Calculated properties

1. Pu2AsS (R-3m): DFT (r2SCAN) formation energy from the elements -1.81 eV atom⁻¹
2. PtBi2 (P31m): rev-vdW-DF2 formation energy from the elements -0.20 eV atom⁻¹
3. Y2AuAl2 (P4/mbm): DFT (r2SCAN) formation energy from the elements -0.65 eV atom⁻¹
4. Ba2PbHfO6 (Fm-3m): DFT (r2SCAN) formation energy from the elements -2.79 eV atom⁻¹
5. cubic Tl2Cd2(SO4)3: BLYP formation energy from the elements -1.27 eV atom⁻¹
6. ordered Mg0.25Cd0.75S (P-43m): DFT (r2SCAN) formation energy from the elements -1.02 eV atom⁻¹
7. V2Co4PtGeSi4 (I4mm): MACE-MPA-0 (machine-learned potential) formation energy from the elements -0.43 eV atom⁻¹
8. SrCu2Ge2 (P4/nmm): DFT (r2SCAN) formation energy from the elements -0.36 eV atom⁻¹
9. Ti3Ni4P4 (Pm): DFT (r2SCAN) formation energy from the elements -1.02 eV atom⁻¹
10. BaSr2RhO5 (Immm): DFT (LDA) formation energy from the elements -2.64 eV atom⁻¹
11. NiCu4Be7 (R-3m): DFT (r2SCAN) formation energy from the elements -0.14 eV atom⁻¹
12. C5H11NO5 (Cc): r2SCAN+rVV10 formation energy from the elements -0.66 eV atom⁻¹
13. MgSi(P1−xAsx)2 (x = 0.25) (I-42d), disordered solid solution: DFT (r2SCAN) formation energy from the elements -0.50 eV atom⁻¹
14. MgScAu4Zn2 (R-3m), R-3m order with 50% unlike pairs: MACE-MPA-0 (machine-learned potential) formation energy from the elements -0.49 eV atom⁻¹
15. Ta4AlC3 MAX phase: DFT (r2SCAN) formation energy from the elements -0.66 eV atom⁻¹
16. spinel HgCr2Se4: r2SCAN, corrected for spin-orbit coupling formation energy from the elements -0.71 eV atom⁻¹
17. Ti2PdZn2 (Cmmm): DFT (r2SCAN) formation energy from the elements -0.35 eV atom⁻¹
18. Ti5Mo3 (Pmm2): r2SCAN+rVV10 formation energy from the elements -0.03 eV atom⁻¹
19. K2HgTe (P4/mmm): DFT (r2SCAN) formation energy from the elements -0.89 eV atom⁻¹
20. ordered Mg0.125Zn0.875S0.5Se0.5 (P3m1): PET-OMat-S (machine-learned potential) formation energy from the elements -0.83 eV atom⁻¹
21. Ti5Rh6In (P2/m): DFT (r2SCAN) formation energy from the elements -0.79 eV atom⁻¹
22. Ta4NbGe3 (I4/mcm): DFT (r2SCAN) formation energy from the elements -0.44 eV atom⁻¹
23. HfNb5 (C2/m): PET-MAD-S 1.6 (machine-learned potential) formation energy from the elements 0.01 eV atom⁻¹
24. CaAgSn (Pnma): DFT (r2SCAN) formation energy from the elements -0.54 eV atom⁻¹
25. NaKSeO4 (I-4): DFT (LDA) (remark: doubtful: it includes the strain energy of another functional's geometry) formation energy from the elements -1.54 eV atom⁻¹
26. LaIrAuSn2 (P4/nmm): DFT (r2SCAN) formation energy from the elements -0.72 eV atom⁻¹
27. Ti3MoCo2Ge3 (Amm2): DFT (r2SCAN) formation energy from the elements -0.53 eV atom⁻¹
28. Ag3Tl3TeSe5 (Cm): r2SCAN+SOC (remark: doubtful: it includes the strain energy of another functional's geometry) formation energy from the elements -0.17 eV atom⁻¹
29. HgGaAlTeS2Se (P1): DFT (PBEsol) formation energy from the elements -0.57 eV atom⁻¹
30. ScZr3N (Pm-3m): DFT (r2SCAN) formation energy from the elements -0.80 eV atom⁻¹
31. SrCaZnTe3 (Cmcm): DFT (PBEsol) formation energy from the elements -1.22 eV atom⁻¹
32. Mn2Pd8Ga (Immm): DFT (r2SCAN) formation energy from the elements -0.34 eV atom⁻¹